DFT results

Within LDA, InGa5Sb6 in P3m1 is found to have a unit cell volume of 345.3 Å³, a number of atoms in the cell of 12 and a volume per atom of 28.78 Å³.